First-principles data

formula  space group  theory  volume of the conventional unit cell (Z = 4) [Å³]
ZrAl3-type TlPd₃  I4/mmm  r2SCAN meta-GGA  264.5
RbNaMgP2O7  Pna21  r2SCAN meta-GGA  718.6